DFT results

When Y2MgZn4 [C2/m] is calculated with DFT-r2SCAN, the elastic constant C44 is 47.1 GPa, the elastic constant C55 is 33.5 GPa, the elastic constant C66 is 46.4 GPa, the elastic constant C15 is 12.6 GPa, the elastic constant C25 is -14.5 GPa and the elastic constant C35 is 5.8 GPa.
When Cu2Co3Y [P6/mmm, No. 191] is calculated with DFT-r2SCAN, the elastic constant C11 is 215 GPa, the elastic constant C12 is 99.7 GPa, the elastic constant C13 is 79.4 GPa, the elastic constant C33 is 203 GPa and the elastic constant C44 is 49.7 GPa.
We ran DFT-r2SCAN on Al2GaP3 [Cc, No. 9] and found that its elastic constant C44 is 47.4 GPa, its elastic constant C55 is 47.4 GPa, its elastic constant C66 is 57.8 GPa, its elastic constant C15 is 15.0 GPa, its elastic constant C25 is -14.9 GPa and its elastic constant C35 is -0.1 GPa.
We ran DFT-r2SCAN on InMgCa2N [P4/mmm, No. 123] and found that its elastic constant C11 is 100 GPa, its elastic constant C12 is 24.6 GPa, its elastic constant C13 is 42.5 GPa, its elastic constant C33 is 108 GPa, its elastic constant C44 is 57.5 GPa and its elastic constant C66 is 29.4 GPa.
When GaInNi2Co2Mn2 [P-4m2, No. 115] is calculated with DFT-r2SCAN, the elastic constant C11 is 298 GPa, the elastic constant C12 is 52.4 GPa, the elastic constant C13 is 128 GPa, the elastic constant C33 is 222 GPa, the elastic constant C44 is 125 GPa and the elastic constant C66 is 50.7 GPa.
We ran DFT-r2SCAN on AlTh [Cmcm, No. 63] and found that its elastic constant C11 is 104 GPa, its elastic constant C12 is 47.6 GPa, its elastic constant C13 is 63.2 GPa, its elastic constant C22 is 144 GPa, its elastic constant C23 is 34.6 GPa and its elastic constant C33 is 132 GPa.
We ran DFT-r2SCAN on ZnNi6Ta [P-6m2, No. 187] and found that its elastic constant C11 is 341 GPa, its elastic constant C12 is 170 GPa, its elastic constant C13 is 140 GPa, its elastic constant C33 is 388 GPa and its elastic constant C44 is 61.9 GPa.
When CaYRh2Ga [Imm2] is calculated with DFT-r2SCAN, the elastic constant C11 is 167 GPa, the elastic constant C12 is 94.0 GPa, the elastic constant C13 is 71.2 GPa, the elastic constant C22 is 176 GPa, the elastic constant C23 is 43.6 GPa and the elastic constant C33 is 136 GPa.
When AuNi3Y4 [Pmm2, No. 25] is calculated with DFT-r2SCAN, the elastic constant C44 is 35.3 GPa, the elastic constant C55 is 26.9 GPa and the elastic constant C66 is 31.0 GPa.
When C16H36Ag2N8O8 [P-1] is calculated with r2SCAN+rVV10, the elastic constant C11 is 57.5 GPa, the elastic constant C12 is 12.5 GPa, the elastic constant C13 is 17.6 GPa, the elastic constant C22 is 29.8 GPa, the elastic constant C23 is 10.1 GPa and the elastic constant C33 is 18.9 GPa.
When SrBa5Sb4 [C2/m, No. 12] is calculated with r2SCAN+rVV10, the elastic constant C44 is 10.1 GPa, the elastic constant C55 is 9.5 GPa, the elastic constant C66 is 16.1 GPa, the elastic constant C15 is 1.8 GPa, the elastic constant C25 is -0.8 GPa and the elastic constant C35 is 1.1 GPa.
We ran DFT-r2SCAN on InAgSr2 [P21/m, No. 11] and found that its elastic constant C11 is 42.2 GPa, its elastic constant C12 is 28.7 GPa, its elastic constant C13 is 13.9 GPa, its elastic constant C22 is 38.2 GPa, its elastic constant C23 is 28.1 GPa and its elastic constant C33 is 33.9 GPa.
We ran DFT-r2SCAN on TiCa2O4 [Pnma, No. 62] and found that its elastic constant C11 is 118 GPa, its elastic constant C12 is 58.3 GPa, its elastic constant C13 is 64.3 GPa, its elastic constant C22 is 144 GPa, its elastic constant C23 is 66.3 GPa and its elastic constant C33 is 196 GPa.
We ran DFT-r2SCAN on Hf6FeIn2 [P-62m] and found that its elastic constant C11 is 174 GPa, its elastic constant C12 is 94.5 GPa, its elastic constant C13 is 76.7 GPa, its elastic constant C33 is 177 GPa and its elastic constant C44 is 75.0 GPa.
When YLaSb2O8 [I-4, No. 82] is calculated with DFT-r2SCAN, the elastic constant C16 is 34.8 GPa.
When Y4Sb3Se [Cmmm, No. 65] is calculated with r2SCAN+rVV10, the elastic constant C11 is 125 GPa, the elastic constant C12 is 19.5 GPa, the elastic constant C13 is 63.3 GPa, the elastic constant C22 is 169 GPa, the elastic constant C23 is 20.7 GPa and the elastic constant C33 is 124 GPa.